crystal & symmetry & case & theory & remark & result & observed \\
\hline
Ni$_3$In$_7$ & Im$\bar{3}$m & - & r2SCAN & - & net magnetic moment μ 0.00 μB/atom & - \\
calcium metagermanate wollastonite & P$\bar{1}$ & - & r2SCAN & - & thermal-expansion term (dE_g/dT)_TE at 300 K -0.05 meV/K; zero-point lattice expansion (ZPLE) contribution to the band gap ZPR -23 meV; band gap shift at 300 K due to zero-point and thermal lattice expansion -29 meV & - \\
GaNb$_3$O$_9$ & Pc & no spin & r2SCAN & - & volume per atom 11.7 Å³ per atom & - \\
YbHf$_7$O$_6$N$_6$ & Pa$\bar{3}$ & - & r2SCAN & - & heat of formation -2.74 eV atom⁻¹ & - \\
Ba$_2$ZrTaO$_6$ & Fm$\bar{3}$m & - & r2SCAN & - & volume per atom 14.3 Å³ per atom & - \\
TlGaSe$_2$ (thallium gallium selenide) & I4/mcm & - & HSE06 & - & calculated min. direct gap 0.93 eV & - \\
MgCdZn2SeS3 & Cm & - & PBEsol & - & heat of formation -0.88 eV atom⁻¹ & - \\
BaGa$_4$Zn$_3$ & P4/mmm & - & PET-OMat-S (machine-learned potential) & without LO-TO splitting & top zone-centre optical mode 178 cm⁻¹ & - \\
Fm-3m Ag(111) on Fm-3m Mg2Ge(111) & - & - & r2SCAN+rVV10 & this method failed a lab check: work of separation & work of separation W$_{sep}$ 1.25 J/m² & - \\
HgBe5S3Se3 & P3m1 & - & r2SCAN & - & minimum optical phonon frequency ω$_{min}$ at the Γ point (imaginary modes negative) 28.40 cm⁻¹ & - \\
Ca$_5$Si$_2$N$_6$ & C2/m & N$_{i}$, in the growth that favours it most & r2SCAN with HSE06 band edges & further charges may be stable & defect formation energy at the valence band maximum (q = +3) 1.93 eV; defect formation energy at the valence band maximum (q = +2) 2.26 eV; defect formation energy at the valence band maximum (q = +1) 1.97 eV; defect formation energy at the valence band maximum (q = 0) 2.73 eV; defect formation energy at the valence band maximum (q = -1) 4.35 eV; defect formation energy at the valence band maximum (q = -3) 8.67 eV & - \\
TiPt$_2$S$_2$Se$_4$ & P3m1 & at 4 GPa & r2SCAN+D3(BJ)+SOC & - & volume per atom 19.1 Å³ per atom & - \\
SrAl$_2$Te$_4$ & I422 & - & r2SCAN+rVV10 & - & heat of formation -0.99 eV atom⁻¹ & - \\
HfSiO4 & I41/amd & N on O's site next to Ti on Hf's site & HSE06 & - & binding energy (N$_{O}^{+3}$ + Ti$_{Hf}^{0}$ → (N$_{O}$–Ti$_{Hf}$)$^{+3}$, energy cost of separating the pair) 1.50 eV; binding energy (N$_{O}^{+2}$ + Ti$_{Hf}^{0}$ → (N$_{O}$–Ti$_{Hf}$)$^{+2}$, energy cost of separating the pair) 0.93 eV; binding energy (N$_{O}^{+1}$ + Ti$_{Hf}^{0}$ → (N$_{O}$–Ti$_{Hf}$)$^{+1}$, energy cost of separating the pair) 0.73 eV; binding energy (N$_{O}^{0}$ + Ti$_{Hf}^{0}$ → (N$_{O}$–Ti$_{Hf}$)$^{0}$, energy cost of separating the pair) 0.28 eV; binding energy (N$_{O}^{-1}$ + Ti$_{Hf}^{0}$ → (N$_{O}$–Ti$_{Hf}$)$^{-1}$, energy cost of separating the pair) 0.66 eV; binding energy (N$_{O}^{-1}$ + Ti$_{Hf}^{-1}$ → (N$_{O}$–Ti$_{Hf}$)$^{-2}$, energy cost of separating the pair) -0.40 eV & - \\
IrTeSe$_4$ & C2/m & - & r2SCAN+rVV10 & - & elastic modulus c$_{46}$ -2.7 GPa & - \\
CuMgF$_5$ & Immm & - & r2SCAN & - & electron density-of-states effective mass 7.0 m_0; effective density of states at the conduction band edge at 300 K 4.6e+20 cm⁻³; energy of the next same-spin conduction band above the lowest conduction band 0.07 eV; hole effective mass m$_p$* 3.9 m_0; effective hole mass for density of states calculations 11 m_0; effective valence band density of states (300 K) 8.9e+20 cm⁻³ & - \\
ScW$_2$Tc$_3$ & P4/mmm & - & r2SCAN & - & DOS at E$_F$ with SOC 0.31 per eV per atom & - \\
Tl$_2$SiF$_6$ (thallium fluorosilicate) & Fm$\bar{3}$m & - & r2SCAN shifted to the HSE06 gap & - & direct-transition absorption onset at α = 10 × 10⁴ cm⁻¹ 6.25 eV; optical absorption coefficient for vertical transitions at a wavelength of 589 nm 0.00 per μm; ideal solar cell efficiency for a 0.5 μm thick absorber with direct absorption only 0.0 % & - \\
KMgP$_3$O$_9$ & P$\bar{6}$c2 & H$_{i}$ & DD-RSH-CAM & - & E(+1/-1) - E$_{VBM}$ 6.18 eV; E$_{CBM}$ - E(+1/-1) 3.94 eV & - \\
ordered GeSe$_{1.5}$S$_{0.5}$ & Cm & electron transport & r2SCAN + spin-orbit coupling & - & Seebeck coefficient α for a doping density of 1e+18/cm³ at 300 K -411 uV/K; Seebeck coefficient α for a doping density of 1e+19/cm³ at 300 K -220 uV/K; Seebeck coefficient α for a doping density of 1e+20/cm³ at 300 K -73 uV/K & - \\
Na$_3$Li$_2$AtO$_6$ & C2/m & - & r2SCAN shifted to the HSE06 gap & - & refractive index at 589 nm for light polarized nearly perpendicular to the ab plane 1.87; n (E ∥ b, λ = 589 nm) 1.93; refractive index for 589 nm light polarised at an angle of 8° to the a-axis 1.93 & - \\
MgAg$_6$Sb & P4/mmm & - & r2SCAN & - & unscreened plasma frequency 6.21 eV; RMS Fermi velocity 9.35 ×10⁵ m/s; product of electrical resistivity ρ and carrier mean free path λ 12.7 ×10⁻¹⁶ Ω m²; minimum plasma frequency 6.15 eV; max. plasma freq. 6.34 eV; ρλ along the most favorable axis 12.6 ×10⁻¹⁶ Ω m² & - \\
CuAu-type copper indium disulfide & - & +3% biaxial strain in the (100) plane & HSE06 & - & calculated lowest direct bandgap 1.003 eV; energy relative to the unstrained structure 14.87 meV atom⁻¹; average of the two in-plane principal stresses (tension taken as positive) 3.591 GPa & unstrained CuInS2 (chalcopyrite, I-42d): band gap 1.5 eV \\
pyrite-type silicon diphosphide & Pa$\bar{3}$ & - & r2SCAN & - & superconducting transition temperature for μ* = 0.10 0.00 K; superconducting transition temperature for μ* = 0.16 0.00 K & - \\
Sc$_2$S$_3$ (discandium trisulfide) & R$\bar{3}$ & at 600 K & r2SCAN & - & κ$_L$ along a in a single 100 nm grain 2.5 W/(m·K); lattice thermal conductivity along the b axis within a single 100 nm grain 2.5 W/(m·K); c-axis lattice thermal conductivity of a single 100 nm grain 1.6 W/(m·K) & - \\
C_Ge or C_Si at the SiO$_2$/Si$_{0.5}$Ge$_{0.5}$(001) interface & - & 1.62×10¹⁴ per cm² & r2SCAN & an idealized interface; this method failed its lab check & impurity segregation energy (interface minus bulk Si$_{0.5}$Ge$_{0.5}$) -0.99 eV; upward shift of the SiO$_2$ band edges relative to those of Si$_{0.5}$Ge$_{0.5}$ caused by the dopant -0.02 eV & - \\
LaPdCuIn & R3m & - & r2SCAN & - & real permittivity ε′ at 633 nm -2.8; imaginary part of the dielectric constant at a wavelength of 633 nm 9.1 & - \\
Hf$_3$Ga$_3$Al$_2$ & Cmcm & - & r2SCAN & - & avg. Bader charge (Hf) 1.26 e; avg. Bader charge (Ga) -1.80 e; avg. Bader charge (Al) 0.80 e & - \\
Al$_2$B$_2$AsBi$_3$ & C2 & on the lattice of Ga2B2AsBi3 & PBEsol & - & minimum optical phonon frequency ω$_{min}$ at the Γ point (imaginary modes negative) 54.26 cm⁻¹ & - \\
CoPd$_3$Si$_4$ & Pm & Bi$_{Si}$ (site 4 of 4), 1 in 16 & LDA & doubtful: it includes the strain energy of another functional's geometry & substitution energy E$_{sub}$ 2.47 eV & - \\
Ta4NiGa & P4/mcc & - & r2SCAN & - & average atomic basin volume of tantalum from Bader analysis 16.6 Å³; average atomic basin volume of nickel from Bader analysis 14.2 Å³; average atomic basin volume of gallium from Bader analysis 16.4 Å³ & - \\
CuInW2O8 & C2/c & O vacancy, site 8f at 0.13 0.32 0.1 & r2SCAN with HSE06 band edges & further charges may be stable & E(+2/0) - E$_{VBM}$ 0.48 eV; E$_{CBM}$ - E(+2/0) 1.20 eV & - \\